Computed values

| Formula | Symmetry | Case | measured | Method | Remark | Result |
|---|---|---|---|---|---|---|
| hexagonal NiZr3Sc3Te2 | P-62m, no. 189 | - | - | DFT (r2SCAN) | - | Fermi-level density of states g(EF) in the presence of SOC 0.71 per eV per atom |
| orthorhombic PtRhLa2Si4 | Amm2, no. 38 | - | - | DFT (r2SCAN) | - | ħω_p 3.32 eV; square root of the mean-square Fermi velocity 4.28 ×10⁵ m/s; ρ·λ 21.3 ×10⁻¹⁶ Ω m²; minimum unscreened plasma frequency 2.80 eV; largest principal plasma frequency 3.58 eV; ρ × λ (best axis) 17.8 ×10⁻¹⁶ Ω m² |
| orthorhombic Fe10NbY | Pmmm, no. 47 | - | - | DFT (r2SCAN) | - | ΔHf 0.1 eV atom⁻¹ |
| Ir2AuB2 | I4/mmm | - | - | DFT (r2SCAN) | - | EFG Vzz (B) -1.41 ×10²¹ V/m²; boron electric field gradient (EFG) asymmetry parameter 0.00; absolute value of the nuclear quadrupole coupling constant of boron 1.38 MHz; highest ν_NQR(B) 0.692 MHz |
| rhombohedral RhInSr3O6 | R-3c, no. 167 | interstitial H (H_i), under the most favorable growth conditions for the defect | - | r2SCAN with HSE06 band edges | - | energy of formation for net charge +1 with the electron chemical potential at the VBM -0.19 eV; energy of formation for net charge 0 with the electron chemical potential at the VBM 2.28 eV; energy of formation for net charge -1 with the electron chemical potential at the VBM 4.32 eV |
| CaMg3O4 | Pmmm | holes | - | r2SCAN+SOC | - | thermoelectric power (TEP) at 900 K with doping of 1e+18 per cubic centimetre 822 μV K⁻¹; thermoelectric power (TEP) at 900 K with doping of 1e+19 per cubic centimetre 624 μV K⁻¹; thermoelectric power (TEP) at 900 K with doping of 1e+20 per cubic centimetre 427 μV K⁻¹; thermoelectric power (TEP) at 900 K with doping of 1e+21 per cubic centimetre 241 μV K⁻¹ |
| wurtzite CdSe | P63mc | +1.12% shear strain between [1-100] and [0001] | unstrained CdSe (hexagonal, P63mc): band gap 1.7 eV | r2SCANh | - | calculated band gap Eg 1.6 eV |
| orthorhombic VCu3Te2S2 | Cmm2, no. 35 | T = 600 K | - | DFT (r2SCAN) | - | phonon frequency below which 50% of the heat is carried 38 cm^-1; phonon frequency below which 90% of the heat is carried 64 cm^-1 |
| V2Ir3Sn | P4/mmm | - | - | DFT-PBEsol | - | lowest zone-centre optic mode frequency (negative when imaginary) 47.68 cm^-1 |
| monoclinic copper(II) metaphosphate | C2/c, no. 15 | - | - | r2SCAN and HSE06 | - | static dielectric constant κ 6 |
| hexagonal RbCdCO3F | P-6m2, no. 187 | free holes | - | HSE06+SOC | The holes are so heavy that they may hop rather than move in bands, which the calculation assumes | peak relaxation-time-normalized power factor at 300 K 14 ×10¹⁰ W/(m K² s); peak relaxation-time-normalized power factor at 600 K 25 ×10¹⁰ W/(m K² s); peak relaxation-time-normalized power factor at 900 K 26 ×10¹⁰ W/(m K² s) |
| orthorhombic HgAg4F12 | Immm, no. 71 | - | - | DFT (r2SCAN) | - | nearest-neighbour Ag–F distance 2.05 Å; nearest-neighbour Hg–F distance 2.32 Å |
| tetragonal Nb14TaGe | P4/mmm, no. 123 | - | - | DFT (r2SCAN) | - | D(EF) 1.20 per eV per atom |
| rhombohedral Al2In3F9 | R-3c, no. 167 | - | - | hybrid DFT (HSE06) | - | calculated Eg^dir 4.77 eV; calculated band gap including spin-orbit coupling 4.63 eV |
| rhombohedral Lu2CCl2 | R-3m, no. 166 | - | - | DFT (LDA) | without LO-TO splitting | maximum zone-center phonon frequency (no LO-TO splitting) 560 cm^-1 |
| FeCoSi2 | P21 | (20-1) surface | - | DFT (r2SCAN) | - | specific surface energy 2.4 J m⁻² |
| cubic platinum digermanide | Fm-3m, no. 225 | - | - | MACE-MPA-0 (machine-learned potential) | - | lowest zone-centre optic mode frequency (negative when imaginary) 142.8 cm^-1 |
| orthorhombic Au4AgCu2 | Pbam, no. 55 | - | - | DFT (r2SCAN) | - | EFG Vzz (Ag) 4.70 ×10²¹ V/m²; silver electric field gradient (EFG) asymmetry parameter 0.42 |
| Sr2La2Ag2Se5S | C2/m | - | - | DFT (r2SCAN) | - | average distance between Se and its 2 nearest neighbours 2.911 Å; average distance between S and its 2 nearest neighbours 2.602 Å |
| monoclinic sulphur dioxide | P21, no. 4 | at 1.5 GPa | - | HSE06+BSE | - | ground-state direct-exciton binding energy 3.225 eV; photon energy of the first optically allowed exciton resonance 1.549 eV |
| Mg2NiSn2 | C2/m | - | - | DFT (r2SCAN) | - | CIE L* 79; CIELAB a* -1; CIELAB yellow-blue coordinate b* -1; C* 2 |
| tetragonal AuPt3Sr2Ge4 | P-4m2, no. 115 | - | - | DFT (r2SCAN) | - | Re(ε) at 633 nm -9.5; imaginary part of the dielectric function at 633 nm 14 |
| tetragonal Pb2MgLi | P4/mmm, no. 123 | - | - | DFT (r2SCAN) | - | ΔHf -0.2 eV atom⁻¹ |
| monoclinic Ga2Pd4LaCa2 | C2/m, no. 12 | - | - | DFT (r2SCAN) | - | absolute value of the nuclear quadrupole coupling constant of lanthanum 65.9 MHz; highest ν_NQR(La) 13.9 MHz; EFG Vzz (Ga) 9.17 ×10²¹ V/m²; gallium electric field gradient (EFG) asymmetry parameter 0.17; absolute value of the nuclear quadrupole coupling constant of gallium 37.9 MHz; highest ν_NQR(Ga) 19.0 MHz |
| perovskite YGaO3 | Pnma | Cr on Ga's site, in the growth that favours it most | - | r2SCAN with HSE06 band edges | Its formation energy is below zero at every Fermi level, so either the crystal takes up this defect in bulk, or a competing phase that would limit it isn't listed | formation energy for EF in the middle of the band gap -0.18 eV |
| tetragonal GaHf2 | I4/mcm, no. 140 | Mn in dilute solid solution | - | DFT (r2SCAN) | it replaces Ga | ΔH_soln (at solute saturation) 0.49 eV; volume change -0.5 Å³ per solute atom; impurity magnetic moment 3.2 μB |
| tetragonal FeYSb2 | P4/nmm, no. 129 | - | - | DFT (r2SCAN) | - | modulus of the Fe atomic spin moment with SO coupling 3.08 μB; total spin magnetic moment with spin-orbit coupling 3.04 μB per formula unit |
| InBi | F-43m | - | - | r2SCAN+rVV10 | - | ΔHf 0.0 eV atom⁻¹ |
| hexagonal ZnNiBa | P-6m2, no. 187 | - | - | DFT-PBEsol | - | orientationally averaged ρλ figure of merit 19.70 10⁻¹⁶ Ω m²; ab-plane ρ × λ 19.00 10⁻¹⁶ Ω m²; ρλ along the c-axis 21.29 10⁻¹⁶ Ω m²; Voigt-Reuss-Hill Poisson ratio ν_VRH 0.337; speed of sound (longitudinal, polycrystalline) 3.420 km/s; isotropic aggregate VS 1.696 km/s |
| tetragonal Pt4Ni7Te | I4/mmm, no. 139 | - | - | DFT (r2SCAN) | the magnetic order is undecided | net magnetization 0.6 μB per atom |
| BaMgPtO3 | C2/m | - | - | MACE-MPA-0 (machine-learned potential) | - | lowest zone-centre optic mode frequency (negative when imaginary) -32.18 cm^-1 |
| Fr4HgAs2 | R-3m | - | - | r2SCAN+rVV10 shifted to the HSE06 gap | - | calculated excess of the optical onset over the energy gap 1.09 eV; direct optical absorption onset E_onset at 10 μm⁻¹ 2.30 eV; direct absorption coefficient at 589 nm 7.1 per μm; η_max of an ideal 0.5 μm thick solar cell (direct transitions only) 9.2 % |